Calculated properties

| formula | space group | method | remark | result |
|---|---|---|---|---|
| BaCdMnZn2As2O2 | I4mm | DFT-r2SCAN | another spin order may be lower | total magnetic moment 4.68 μB per formula unit |
| Hf9Re4As | P63/mmc | DFT-r2SCAN | - | magnetic moment 0.00 μB/formula unit |
| IrO2 (iridium oxide) | P42/mnm | DFT-PBE | - | total spin moment 0.00 μB per formula unit |
| CsNa2AsO4 | I-42m | DFT-r2SCAN | - | magnetic moment 0.00 μB per formula unit |
| trirutile cobalt antimonate | - | DFT-PBEsol | other calculations of this phase find no net moment | magnetic moment 3.06 μB per formula unit |
| ZnSn2Sb2 | P-3m1 | DFT-r2SCAN | - | net magnetic moment 0.00 μB/formula unit |
| Y2Zn2Se5 | P42/nmc | r2SCAN+rVV10 | - | total spin moment 0.00 μB/formula unit |
| L21 MnCu2Al | - | DFT (LDA) | - | total spin moment 3.25 μB/formula unit |
| MnMoBr6 | P312 | r2SCAN+U+rVV10 | - | magnetic moment per formula unit 7.00 μB |
| GaZrF7 | Cmme | DFT-r2SCAN | - | magnetic moment per formula unit 0.00 μB |
| YFe4Si2 | P42/mnm | DFT-PBEsol | another spin order may be lower | magnetic moment 3.40 μB per formula unit |
| PbCdTeO6 | P-31c | DFT-r2SCAN | - | magnetic moment 0.00 μB/formula unit |
| beta-GaAlO3 | - | DFT-r2SCAN | - | magnetic moment 0.00 μB/formula unit |
| KMgAl3TiSi2O12 | C2 | DFT-r2SCAN | - | magnetic moment per formula unit 0.00 μB |
| SrMn2O(PO4)2 | C2 | r2SCAN+U | the magnetic order is undecided | magnetic moment 8.00 μB/formula unit |
| LiYMg2Cd4Te8 | P-3m1 | r2SCAN+rVV10 | - | total spin moment 0.00 μB per formula unit |
| ScCoZn | P-62m | DFT-r2SCAN | - | total magnetic moment 0.28 μB/formula unit |
| CaMnGe | P4/nmm | DFT-r2SCAN | - | total magnetic moment 0.00 μB per formula unit |
| CdSn2Bi2 | I4/mmm | r2SCAN+rVV10 | - | net moment per formula unit 0.00 μB |
| VO (vanadium monoxide) | Cmc21 | r2SCAN+U+rVV10 | - | total magnetic moment per formula unit 0.00 μ_B |
| Sc4TiTe3 | Pm-3m | r2SCAN+SOC | doubtful; another spin order may be lower | total spin moment 4.27 μB per formula unit |
| CoMnAsO6 | C2/c | r2SCAN+U | - | M_tot 0.00 μB per formula unit |
| GdIr2Si | Pnma | PBE+U | another spin order may be lower | total magnetic moment 7.02 μB/formula unit |
| post-perovskite calcium iridate | - | DFT-r2SCAN | the magnetic order is undecided | net magnetic moment 0.00 μB/formula unit |
| InSi2P | P21/m | r2SCAN+rVV10 | - | magnetic moment per formula unit 0.00 μB |
| Co2PtPd | I4/mmm | DFT-PBE | another spin order may be lower | net magnetic moment 4.51 μB/formula unit |
| Tl2Sb2O(PO4)2 | P-1 | DFT-r2SCAN | - | net magnetic moment 0.00 μB/formula unit |
| FeNi3 | I4/mmm | WC | - | magnetic moment 4.59 μB per formula unit |
| Y2FeC2 | C2/m | r2SCAN+rVV10 | other calculations of this phase find no net moment | total magnetic moment per formula unit 1.57 μB |
| Ba2CoCrO5 | Ima2 | DFT-r2SCAN | - | total spin moment 0.00 μB/formula unit |
| CsHg3Cd3GeAs3Se12 | R3 | r2SCAN+rVV10 | - | magnetic moment per formula unit 0.00 μB |
| ZrPb | P4/mmm | DFT-r2SCAN | - | total spin moment 0.00 μB per formula unit |